Simulation summary

SrRuSi₃ [I4mm], constrained to the SrRuGe₃ lattice by OFR2 -> N(E) within ~0.2 eV of EF 0.577 states/eV per atom